Simulation summary

r²SCAN predicts that the V_Pd^0 defect (site 2 of 4) in Pd13Tl9 (space group P-3m1, No. 164) (supercell of 44 atoms) has a mean outward shift of the defect site's first shell of neighbours of -0.026 Å and a largest shift of a host atom of 0.115 Å.
r²SCAN gives a neutral In vacancy (site 3 of 3) in In3GaAl4As8 (space group Cm) (32-atom cell) a mean outward shift of the defect site's first shell of neighbours of -0.139 Å and a largest shift of a host atom of 0.286 Å.
r²SCAN gives a neutral Nb vacancy in Hf2ZrNbN4 (space group Pmm2) (32-atom cell) a mean outward shift of the defect site's first shell of neighbours of 0.011 Å and a largest shift of a host atom of 0.084 Å.